Calculated properties

ordered Na0.5Li0.5YCl4 (Cmmm) by r²SCAN+rVV10 shifted to the HSE06 gap -> long-wavelength refractive index 1.71, high-frequency dielectric constant 2.94, RI at 589 nm 1.74, birefringence Δn at long wavelengths 0.057, Δn(589 nm) 0.063, Abbe number (ν_d) 40
monoclinic HfO2 (P21/c), Sr–Ca defect pair (Sr_Hf–Ca_Hf) by PBE0 (remark: the host may rearrange around Ca_Hf–Sr_Hf(0); the host may rearrange around Ca_Hf–Sr_Hf(-1)) -> acceptor level (-/0) above E_v 1.18 eV